Calculated properties

We ran r2SCAN+rVV10 on Ba3GaSb3 (Pnma, No. 62) and found that its bulk over shear modulus is 1.84, its longitudinal sound speed is 3.36 km/s, its transverse sound speed is 1.89 km/s, its mean sound speed is 2.10 km/s, its Debye temperature is 185 K and its minimum lattice thermal conductivity is 0.35 W/(m K).
We ran DFT-HSE06 on AgAl2Se4 (P-42m, No. 111) (at the lattice parameters of AgAl2Te4) and found that its computed band gap is 0.00 eV.